First-principles data

## MnRhPdZn [F4̄3m]
r2SCAN meta-GGA results
logarithmic volume derivative of the magnetic moment: 0.35
K: 168 GPa

## ErMn2Si2 [I4/mmm]
r2SCAN meta-GGA results
remark: 4f moments left out
logarithmic volume derivative of the magnetic moment: 1.01
K: 132 GPa

## Fe₂RuIr₆ [P1̄]
r2SCAN meta-GGA results
logarithmic volume derivative of the magnetic moment: 0.98
K: 304 GPa

## Eu₅Bi₃ [P6₃/mcm]
r2SCAN+rVV10 results
logarithmic volume derivative of the magnetic moment: -0.01
K: 33.9 GPa